compound & space group & case & method & remark & result & experiment \\
\hline
MgBi2O4 & C2/m & at 1.5 GPa & LAK & - & computed direct gap Eg,dir 2.759 eV & - \\
titanium dioxide(B) & C2/m & O self-interstitial & DD-RSH-CAM & - & (0/2−) CTL above the VBM 3.58 eV; (0/2−) CTL below the CBM 1.89 eV & - \\
NbNi14Al & P4/mmm & - & r2SCAN with spin–orbit coupling & - & MAE per unit volume 0.34 MJ/m³; magnetocrystalline energy 0.094 meV per magnetic atom; spin magnetization 0.42 T & - \\
La4PtO7 & C2/m & - & r2SCAN meta-GGA & - & DOS effective mass md* of the conduction band 1.7 m0; NC (300 K) 5.5e+19 per cm³; ΔE to next CB 2.78 eV; hole effective mass 1.8 m0; DOS effective mass m*_DOS (holes) 5.6 m0; VB effective density of states at room temperature 3.3e+20 per cm³ & - \\
triclinic C9H10N4O2 & P-1 & - & r2SCAN+rVV10 & - & ΔE(VB1–VB2) 0.02 eV & - \\
monoclinic Sn2NiY2 & C2/m & - & HSE06 hybrid DFT & - & computed band gap 0.00 eV & - \\
Cs2KInI4 & P2/m & - & PET-OMat-S+D3(BJ) (machine-learned potential) & - & softest optical mode frequency at q = 0 (negative if unstable) 18.31 cm⁻¹ & - \\
RhSi & Pnma & holes & r2SCAN with spin–orbit coupling & The undoped crystal's own electrons and holes change the coefficient by 10 μV/K or more up to 10²¹ per cm³ at 300 K, up to 10²¹ at 600 K and up to 10²¹ at 900 K, and the second set's often at heavier doping and lower temperature too. Those values, of which some even have their sign reversed, hang on the overlap, and on giving electrons and holes the same relaxation time. HSE06 gives these bands no gap & thermopower S with 1e+18 carriers/cm³ at 900 K -20 μV/K; thermopower S with 1e+19 carriers/cm³ at 900 K -20 μV/K; thermopower S with 1e+20 carriers/cm³ at 900 K -19 μV/K; thermopower S with 1e+21 carriers/cm³ at 900 K -11 μV/K & - \\
orthorhombic GaPtV4 & Cmc21 & - & r2SCAN meta-GGA & - & absorption cross section per unit volume of a small sphere in water from 400 to 700 nm 9.6 μm²/μm³; absorption cross section per unit volume of a small sphere in water from 700 to 1350 nm 3.5 μm²/μm³ & - \\
Si3N4 & - & Na migration by the interstitial mechanism, β-phase, charge +1 & r2SCAN meta-GGA & this method missed its lab check & diffusion barrier along [0 0 1] 0.01 eV & - \\
tetragonal Zn2PBr & P-4m2 & - & PET-OMAD-S (machine-learned potential) & - & softest optical mode frequency at q = 0 (negative if unstable) 68.90 cm⁻¹ & - \\
rocksalt lead selenide & - & - & OFR2 & - & elastic constant C33 141 GPa; elastic constant C44 17.9 GPa; elastic constant C66 17.9 GPa & C44 15.53 GPa (cubic, single crystal, 298 K) \\
CaZn2 & Fd-3m & - & r2SCAN meta-GGA & - & real part of the relative permittivity at 633 nm -17; Im(ε) at 633 nm 8.1 & - \\
amorphous BC:H (25 at.% B, 48 at.% C and 27 at.% H, 2.213 g/cm3) & - & - & r2SCAN+rVV10 & a learned potential made the glass; the glass is under strong stress & cell pressure 10.5 GPa & - \\
cubic TaTi3N & Pm-3m & - & MACE-MPA-0 (machine-learned potential) & - & cell volume per atom 14.6 A^3/atom & - \\
tetragonal In3Ag4 & I4/mmm & - & r2SCAN meta-GGA & - & mean Bader charge on silver atoms -0.19 e; mean Bader charge on indium atoms 0.26 e & - \\
ScGaGe2 & I4/mmm & - & r2SCAN meta-GGA & - & ρλ along the worst axis 14.5 ×10⁻¹⁶ Ω m² & - \\
orthorhombic AlV & Pmma & - & r2SCAN meta-GGA & - & unsigned quadrupole coupling constant (QCC) of Al 4.42 MHz; highest Al NQR frequency 1.27 MHz & - \\
Sn3S4 & C2/m & - & HSE06 with spin–orbit coupling & - & undoped Seebeck coefficient at 600 K -249 μV/K; undoped Seebeck coefficient at 900 K -193 μV/K & - \\
amorphous Al2SiO5 & - & H interstitial defect, arithmetic mean over sites & HSE06 hybrid DFT & this method missed its lab check; a learned potential made the glass; HSE06 spreads holes too much in silica & vertical defect level above Ev, charge state 0 to -1 5.64 eV; vertical transition level (0 → -1), depth below the conduction band minimum 0.09 eV & - \\
ZrNb2B4 & Immm & - & r2SCAN meta-GGA & - & free-carrier plasma energy without interband screening 4.01 eV; smallest eigenvalue of the unscreened plasma frequency tensor 3.81 eV; lowest plasmon energy 21.81 eV; solar energy absorption of an opaque layer 44 %; T_vis of a 10 nm film 23 %; hyperbolic window width 0.00 eV & - \\
Mn9Fe & P4/mmm & - & r2SCAN meta-GGA & - & E_form 0.02 eV atom⁻¹ & - \\
triclinic C20H16Cl4Cu4As4 & P-1 & - & r2SCAN+D3(BJ) & - & calculated density 2.602 g cm⁻³; avg. NN distance rNN 1.361 Å; unit cell dimension b 9.492 Å; unit-cell edge length c 9.761 Å; average nearest-neighbor distance at the 2-coordinate As site 1.852 Å & - \\
Cu(NH3)2Br & C2/c & - & r2SCAN+rVV10 & - & Br 4p electron count per atom (filled states) 5.7; occupied Br 4p band center relative to the valence band maximum -2.69 eV & - \\
CaLa2Al & P4/mmm & - & r2SCAN meta-GGA & - & calculated density 4.08 g cm⁻³ & - \\
monoclinic V2NaRbO6 & C2/c & - & HSE06 hybrid DFT & - & computed band gap 4.86 eV & - \\
tetragonal RuBa3O7 & P4/mbm & - & r2SCAN meta-GGA & - & bulk modulus B0 84 GPa & - \\
orthorhombic CaSr2P4 & Fdd2 & (010) surface, 12.8 Å slab & HSE06 hybrid DFT & - & surface electron affinity χ 2.01 eV & - \\
MgNb2S4 & Pnnm & - & r2SCAN meta-GGA & - & hole Fröhlich coupling constant 0.212; polaron binding energy Ep (holes) 7.9 meV; polaron-renormalized hole effective mass 0.55 m0; mean LO phonon frequency ωLO 37 meV & - \\
orthorhombic PtSnS2Se2 & Imm2 & - & r2SCAN meta-GGA & - & softest optical mode frequency at q = 0 (negative if unstable) 66.36 cm⁻¹; mean κ_lat (T = 300 K) 11.69 W/mK; κl,avg (300 K, no isotope scattering) 11.98 W/mK & - \\
Al2AsSb & R3m & -1% uniaxial strain along [11-20] & MGGAC & - & computed direct gap Eg,dir 1.706 eV & - \\
α-palladium chloride & Pnnm & - & r2SCAN+rVV10 & - & energy above the ground-state hull 36 meV/atom; cohesive energy 3.03 eV atom⁻¹; calculated density 4.37 g cm⁻³ & density 4 g/cm³ (orthorhombic, 291 K); PdCl2 (phase not stated): cohesive energy 2.83 eV per atom (heats of formation) \\